We ran r2SCAN on Y2TeSe2 in R-3m and found that its V/N is 31.9 A^3/atom.
We ran r2SCAN+rVV10 on C9H9N3O5 in #4 and found that its m_h* (2° from a) is 2.7 m0, its hole effective mass along b is 5.3 m0 and its valence-band hole effective mass at an angle of 2° to the reciprocal axis c* is 46 m0.
When TlIF6 in #166 is calculated with r2SCAN, the m_e* is 1.20 m0.
We ran r2SCAN+rVV10 on Rb2ZnSbH in P21/m and found that its energy above the convex hull is 26 meV/atom, its cohesive energy is 2.12 eV/atom, its calculated density is 3.80 g cm⁻³ and its spin-orbit-corrected formation energy per atom is -0.430 eV/atom.
When Ba5As2O2 in #69 is calculated with r2SCAN+rVV10, the elastic stiffness C11 is 73.8 GPa, the elastic stiffness C12 is 16.4 GPa, the elastic stiffness C13 is 30.6 GPa, the elastic stiffness C22 is 69.3 GPa, the elastic stiffness C23 is 34.9 GPa and the elastic stiffness C33 is 66.8 GPa.
When tin niobate in #160 is calculated with r2SCAN, the Sn phonon band center is 106 cm-1, the Nb phonon band center is 249 cm-1 and the O phonon band center is 413 cm-1.
We ran r2SCAN on yttrium gallium antimonide (YGa2Sb) in #123 and found that its worst-axis ρ_0λ is 16.4 ×10⁻¹⁶ Ω m².
We ran HSE06+SOC on BaAgAuGeSe4 in C2 and found that its thermopower S (undoped, best-conducting direction, 600 K) is 373 μV K⁻¹, its thermopower S (undoped, best-conducting direction, 900 K) is 262 μV K⁻¹, its 600 K undoped thermopower along the axis of second-highest σ is -103 μV K⁻¹, its 900 K undoped thermopower along the axis of second-highest σ is -65 μV K⁻¹, its Seebeck coeff. (intrinsic, 3rd most conductive direction, 600 K) is -95 μV K⁻¹ and its Seebeck coeff. (intrinsic, 3rd most conductive direction, 900 K) is -74 μV K⁻¹.
We ran r2SCAN on the (121) surface of SrHfO3 in Pnma and found that its γ_surf is 1.43 J/m2.
When BaEuH2I2 in P4mm is calculated with r2SCAN+rVV10 shifted to the HSE06 gap, the refractive index at 589 nm (E ⊥ c) is 2.09 and the refractive index at 589 nm for light polarized along c is 2.10.
We ran vdW-DF3-opt2 on In substituting for Sn (site 1 of 2) in Ni8AgCu4Sn3 in Pmmm (1 in 6) (remark: doubtful: it includes the strain energy of another functional's geometry) and found that its energy of substitution is 0.25 eV.
We ran r2SCAN on γ-aluminum oxyhydroxide in #36 and found that its magnetization M is 0.00 Bohr magnetons per atom.
We ran r2SCAN on Sc2MoCr in P4mm and found that its incompressibility is 76 GPa.
We ran LDA on yttrium indium chloride (YInCl6) in #12 (remark: doubtful: it includes the strain energy of another functional's geometry) and found that its relative energy vs. C2 ordering is -5.089 meV/atom.
When the KTaO3/KTa0.75Sb0.25O3 heterojunction, (001) orientation, at the in-plane lattice constant of YInO3 is calculated with a dielectric-dependent hybrid+SOC (remark: this method failed a lab check: barrier for electrons), the conduction band offset (KTa0.75Sb0.25O3 relative to KTaO3) is 0.196 eV.
When intermetallic Ca4La4IrRu in #139 (-1% (001) biaxial strain) is calculated with PBEsol, the V/N is 34.4 A^3/atom.
We ran r2SCAN on barium magnesium copper phosphide (Ba2Mg2CuP3) in #194 (at 600 kelvin) and found that its lattice thermal conductivity (κ_l) along [100] is 1.5 W/(m·K), its phonon thermal conductivity along b is 1.5 W/(m·K) and its phonon thermal conductivity parallel to c is 1.2 W/(m·K).
We ran r2SCAN+rVV10 on the hexagonal BeO(11-20)/hexagonal WN(10-10) interface (remark: this method missed its lab check) and found that its out-of-plane static dielectric constant of the film material (bulk value) is 6.71 and its bulk electronic dielectric constant of the film material normal to the interface is 2.95.
When ordered CuIn0.5Al0.5Se2 in #82 is calculated with r2SCAN, the energy above the convex hull is 4 meV/atom, the cohesive energy is 3.64 eV/atom and the calculated density is 5.27 g cm⁻³.
We ran HSE06 on Al on Ge's site in amorphous GeO2 (remark: this method missed its lab check; a learned potential made the glass) and found that its trap level σ over sites (vertical transition 0 → -1, energies from E_v) is 0.23 eV and its trap level σ over sites (vertical transition -1 → 0, energies from E_v) is 0.13 eV.
When barium copper arsenide (BaCuAs) in #194 is calculated with r2SCAN+rVV10, the first moment of the normalized phonon density of states is 119 cm-1, the Debye temperature from the mean phonon frequency is 229 K, the widest gap in the phonon density of states is 19 cm-1, the energy of zero-point lattice vibrations is 22.2 meV/atom and the constant-volume specific heat capacity at 298 K is 0.263 J g⁻¹ K⁻¹.
We ran r2SCAN on intermetallic Ti6NbIr5 in #71 and found that its volume-normalized absorption cross section of a small nanosphere in water (400–700 nm) is 11 μm²/μm³ and its volume-normalized absorption cross section of a small nanosphere in water (700–1350 nm) is 3.2 μm²/μm³.
When yttrium rhodium iridium silicide (Y2RhIrSi2) in #26 is calculated with r2SCAN, the Im ε_inter at ħω = 0.5 eV is 32, the Im ε_inter at ħω = 0.75 eV is 24, the Im ε_inter at ħω = 1 eV is 28, the Im ε_inter at ħω = 1.25 eV is 24, the Im ε_inter at ħω = 1.5 eV is 18 and the Im ε_inter at ħω = 2 eV is 13.
We ran r2SCAN+rVV10 on cesium mercury thallium telluride (Cs2HgTl2Te2) in #12 and found that its energy above the convex hull is 100 meV/atom, its cohesive energy is 2.35 eV/atom, its calculated density is 6.37 g cm⁻³ and its spin-orbit-corrected formation energy per atom is -0.610 eV/atom.
When N on O's site in Y3ScO6 in Cmc21 (site 4a at 0 0.48 0.83) is calculated with r2SCAN with HSE06 band edges, the emission FWHM at 300 K for electron capture in charge state 0 is 0.66 eV.
When BiAlAsO6 in P-31c is calculated with r2SCAN, the heat of formation is -1.80 eV/atom.
We ran r2SCAN with HSE06 band edges on Cl on O's site in CaSi2O5 in P-1 (site 2i at 0.07 0.2 0.39, in the growth that favours it most) and found that its E_form at the VBM (q = +1) is -1.43 eV, its E_form at the VBM (q = 0) is 4.15 eV and its E_form at the VBM (q = -1) is 8.54 eV.
When Ba2PdZn6Ga in R-3m is calculated with r2SCAN, the unscreened Drude ħω_p is 2.93 eV, the energy of the lowest-lying plasmon is 10.50 eV, the localised surface plasmon Q factor (−ε_1/ε_2) for 633 nm light is 0.36, the solar absorptivity of the opaque material is 38 %, the luminous transmittance T_lum for a 10 nm thin film is 24 % and the spectral extent of optical hyperbolicity is 0.00 eV.
When Ra2Cd(PO4)(P2O7) in #44 is calculated with r2SCAN, the electron effective mass along c is 24 m0.
We ran r2SCAN on Ga5O7(OH) in P63mc and found that its bulk/shear modulus ratio is 2.38, its P-wave velocity V_P is 7.14 km s⁻¹, its transverse wave speed c_T is 3.71 km s⁻¹, its mean acoustic wave velocity is 4.15 km s⁻¹, its characteristic Debye temperature Θ is 583 K and its minimum lattice thermal conductivity is 1.8 W/(m·K).
We ran PET-OMAD-S (machine-learned potential) on intermetallic CaGa3Al in #107 and found that its frequency of the lowest Γ-point optical mode (negative values denote imaginary frequencies) is -33.70 cm-1.
When zirconium nickel germanide (ZrNiGe) in #129 is calculated with vdW-DF3-opt2, the DOS within ~0.2 eV of E_F is 0.525 states/eV per atom.